Calculated properties

Within HSE, AuCuK<sub>2</sub>O<sub>4</sub> (Amm2) is found to have a unit-cell volume of 300.3 Å³, a number of atoms in the cell of 16 and a volume per atom of 18.77 Å³.
BiNbO<sub>4</sub> (I4<sub>1</sub>/a) was studied in MS-B86bl, where its cell volume (Z = 4) equals 329.1 Å³.
Fe<sub>4</sub>NbTi (F-43m) was studied in r²SCAN, where its volume of the unit cell equals 321.8 Å³ and its number of atoms in the cell equals 24.
Ba<sub>2</sub>O<sub>6</sub>RuSc (Fm-3m) was studied in MACE-MPA-0 (machine-learned potential) (remark: not the ground state), where its conventional cell volume equals 557.5 Å³ and its number of atoms in the cell equals 40.